Calculated properties

According to r2SCAN meta-GGA, cubic LaHg2Cd (space group Fm-3m, No. 225) has a colour CIELAB (L*) of 79, a colour CIELAB (a*) of 9, a colour CIELAB (b*) of 8 and a colour CIELAB (C*) of 12.
At the r2SCAN meta-GGA level, orthorhombic Nd2Zn3Ge6 (space group Cmcm, No. 63) shows a colour CIELAB (L*) of 79, a colour CIELAB (a*) of 0.00, a colour CIELAB (b*) of -3 and a colour CIELAB (C*) of 3.
At the r2SCAN meta-GGA level, orthorhombic Ti2Ir5Ge (space group Pbam, No. 55) shows a colour CIELAB (L*) of 81, a colour CIELAB (a*) of 0.00, a colour CIELAB (b*) of -3 and a colour CIELAB (C*) of 3.
According to r2SCAN meta-GGA, monoclinic Mo2N3 (space group Cm, No. 8) has a colour CIELAB (L*) of 72, a colour CIELAB (a*) of 1, a colour CIELAB (b*) of 1 and a colour CIELAB (C*) of 1.
According to r2SCAN meta-GGA, trigonal Ti3Ni4Ga2 (space group P-3m1, No. 164) has a colour CIELAB (L*) of 76, a colour CIELAB (a*) of -4, a colour CIELAB (b*) of -3 and a colour CIELAB (C*) of 5.
According to r2SCAN meta-GGA, hexagonal Sc3In (space group P63/mmc) has a colour CIELAB (L*) of 75, a colour CIELAB (a*) of 2, a colour CIELAB (b*) of 7 and a colour CIELAB (C*) of 7.
According to r2SCAN meta-GGA, orthorhombic ScTiPd4 (space group Cmcm, No. 63) has a colour CIELAB (L*) of 76, a colour CIELAB (a*) of 3, a colour CIELAB (b*) of -3 and a colour CIELAB (C*) of 4.
At the r2SCAN meta-GGA level, orthorhombic Ti6TaNb2 (space group Ibam, No. 72) shows a colour CIELAB (L*) of 82, a colour CIELAB (a*) of -1, a colour CIELAB (b*) of 3 and a colour CIELAB (C*) of 3.
According to r2SCAN meta-GGA, La3Pd4Si4 (space group Immm) has a colour CIELAB (L*) of 68, a colour CIELAB (a*) of 7, a colour CIELAB (b*) of 0.00 and a colour CIELAB (C*) of 7.
According to r2SCAN+rVV10, tetragonal AgAu2SnTe4 (space group I-42m, No. 121) has a colour CIELAB (L*) of 59, a colour CIELAB (a*) of -2, a colour CIELAB (b*) of -8 and a colour CIELAB (C*) of 8.
According to r2SCAN meta-GGA, hexagonal YPbH (space group P-6m2, No. 187) has a colour CIELAB (L*) of 76, a colour CIELAB (a*) of -2, a colour CIELAB (b*) of -5 and a colour CIELAB (C*) of 5.
According to r2SCAN meta-GGA, CuIn2S4 (space group Fd-3m) has a colour CIELAB (L*) of 45, a colour CIELAB (a*) of -5, a colour CIELAB (b*) of -11 and a colour CIELAB (C*) of 12.
According to r2SCAN meta-GGA, orthorhombic CaZn (space group Pnma, No. 62) has a colour CIELAB (L*) of 88, a colour CIELAB (a*) of -2, a colour CIELAB (b*) of 6 and a colour CIELAB (C*) of 6.
According to r2SCAN meta-GGA, tetragonal Co5SiB2 (space group I4/mcm, No. 140) has a colour CIELAB (L*) of 78, a colour CIELAB (a*) of 0.00, a colour CIELAB (b*) of 3 and a colour CIELAB (C*) of 3.
According to r2SCAN meta-GGA, tetragonal La3Ag2In (space group P4/mmm, No. 123) has a colour CIELAB (L*) of 79, a colour CIELAB (a*) of -3, a colour CIELAB (b*) of 4 and a colour CIELAB (C*) of 5.
At the r2SCAN meta-GGA level, tetragonal Sr2MgCu2 (space group P4/mbm, No. 127) shows a colour CIELAB (L*) of 86, a colour CIELAB (a*) of 0.00, a colour CIELAB (b*) of 15 and a colour CIELAB (C*) of 15.